Computed values

Li2Pt3B (space group P4332)
functional: DFT (r2SCAN)
E_hull: 0.0 meV per atom
E_coh per atom: 5.00 eV per atom
electronic DOS g(EF): 0.30 per eV per atom
Sommerfeld parameter γ from the bare DOS at EF: 4.20 mJ/(mol K²)
crystallographic density Dx: 12.95 g cm⁻³
E_form (SOC): -0.576 eV per atom
expt.: Sommerfeld coefficient 7.02 mJ/(mol K²) (polycrystal, normal state, fitted above Tc, semi-adiabatic calorimetry)

Ba3NiSn4 (space group Pmmn)
functional: DFT (r2SCAN)
E_hull: 122 meV per atom
E_coh per atom: 3.55 eV per atom
electronic DOS g(EF): 0.68 per eV per atom
Sommerfeld parameter γ from the bare DOS at EF: 12.80 mJ/(mol K²)
crystallographic density Dx: 5.95 g cm⁻³
E_form (SOC): -0.575 eV per atom

tetragonal InMg2Sn2 (space group #127)
functional: DFT (r2SCAN)
E_hull: 137 meV per atom
E_coh per atom: 2.49 eV per atom
electronic DOS g(EF): 0.34 per eV per atom
Sommerfeld parameter γ from the bare DOS at EF: 3.95 mJ/(mol K²)
crystallographic density Dx: 5.31 g cm⁻³
E_form (SOC): -0.019 eV per atom

Hf4RuCu (space group P4/mmm)
functional: DFT (r2SCAN)
E_hull: 48 meV per atom
E_coh per atom: 6.26 eV per atom
electronic DOS g(EF): 0.67 per eV per atom
Sommerfeld parameter γ from the bare DOS at EF: 9.42 mJ/(mol K²)
crystallographic density Dx: 13.11 g cm⁻³
E_form (SOC): -0.322 eV per atom

monoclinic Cu2LaSn2 (space group #11)
functional: DFT (r2SCAN)
E_hull: 0.0 meV per atom
E_coh per atom: 4.15 eV per atom
electronic DOS g(EF): 0.36 per eV per atom
Sommerfeld parameter γ from the bare DOS at EF: 4.25 mJ/(mol K²)
crystallographic density Dx: 7.79 g cm⁻³
E_form (SOC): -0.502 eV per atom

monoclinic Au3In2Sn2 (space group #12)
functional: DFT (r2SCAN)
E_hull: 79 meV per atom
E_coh per atom: 3.22 eV per atom
electronic DOS g(EF): 0.39 per eV per atom
Sommerfeld parameter γ from the bare DOS at EF: 6.44 mJ/(mol K²)
crystallographic density Dx: 10.59 g cm⁻³
E_form (SOC): -0.137 eV per atom

tetragonal TiZn12 (space group #139)
functional: DFT (r2SCAN)
E_hull: 20 meV per atom
E_coh per atom: 1.78 eV per atom
electronic DOS g(EF): 0.21 per eV per atom
Sommerfeld parameter γ from the bare DOS at EF: 6.4 mJ/(mol K²)
crystallographic density Dx: 7.41 g cm⁻³

monoclinic Ba2NbNpO6 (space group #12)
functional: DFT (r2SCAN)
E_hull: 37 meV per atom
E_coh per atom: 6.43 eV per atom
electronic DOS g(EF): 0.07 per eV per atom
Sommerfeld parameter γ from the bare DOS at EF: 1.7 mJ/(mol K²)
crystallographic density Dx: 7.39 g cm⁻³
E_form (SOC): -3.226 eV per atom

hexagonal BiLiPu (space group #194)
functional: DFT (r2SCAN)
E_hull: 0.0 meV per atom
E_coh per atom: 3.07 eV per atom
electronic DOS g(EF): 1.01 per eV per atom
Sommerfeld parameter γ from the bare DOS at EF: 7.14 mJ/(mol K²)
crystallographic density Dx: 10.09 g cm⁻³
E_form (SOC): -0.646 eV per atom

monoclinic Cu4PtSi (space group #12)
functional: DFT (r2SCAN)
E_hull: 55 meV per atom
E_coh per atom: 4.50 eV per atom
electronic DOS g(EF): 0.33 per eV per atom
Sommerfeld parameter γ from the bare DOS at EF: 4.68 mJ/(mol K²)
crystallographic density Dx: 10.75 g cm⁻³
E_form (SOC): -0.166 eV per atom

monoclinic Ag2InY8 (space group #12)
functional: DFT (r2SCAN)
E_hull: 33 meV per atom
E_coh per atom: 3.96 eV per atom
electronic DOS g(EF): 0.55 per eV per atom
Sommerfeld parameter γ from the bare DOS at EF: 14.3 mJ/(mol K²)
crystallographic density Dx: 5.44 g cm⁻³

V6CrAl (space group Amm2)
functional: DFT (r2SCAN)
E_hull: 76 meV per atom
E_coh per atom: 4.45 eV per atom
electronic DOS g(EF): 1.19 per eV per atom
Sommerfeld parameter γ from the bare DOS at EF: 22.40 mJ/(mol K²)
crystallographic density Dx: 6.04 g cm⁻³

Mg5NiPt6 (space group Immm)
functional: DFT (r2SCAN)
E_hull: 22 meV per atom
E_coh per atom: 4.71 eV per atom
electronic DOS g(EF): 0.34 per eV per atom
Sommerfeld parameter γ from the bare DOS at EF: 9.6 mJ/(mol K²)
crystallographic density Dx: 12.45 g cm⁻³
E_form (SOC): -0.732 eV per atom

Ni6InBi (space group P4/mmm)
functional: DFT (r2SCAN)
E_hull: 130 meV per atom
E_coh per atom: 4.00 eV per atom
electronic DOS g(EF): 0.56 per eV per atom
Sommerfeld parameter γ from the bare DOS at EF: 10.64 mJ/(mol K²)
crystallographic density Dx: 10.75 g cm⁻³
E_form (SOC): 0.098 eV per atom

Ti3TaW (space group C2/m)
functional: DFT (r2SCAN)
E_hull: 63 meV per atom
E_coh per atom: 5.97 eV per atom
electronic DOS g(EF): 1.19 per eV per atom
Sommerfeld parameter γ from the bare DOS at EF: 14.05 mJ/(mol K²)
crystallographic density Dx: 9.97 g cm⁻³
E_form (SOC): 0.026 eV per atom

tetragonal B2CrW (space group #109)
functional: DFT (r2SCAN)
E_hull: 4 meV per atom
E_coh per atom: 6.36 eV per atom
electronic DOS g(EF): 0.46 per eV per atom
Sommerfeld parameter γ from the bare DOS at EF: 4.32 mJ/(mol K²)
crystallographic density Dx: 11.32 g cm⁻³
E_form (SOC): -0.389 eV per atom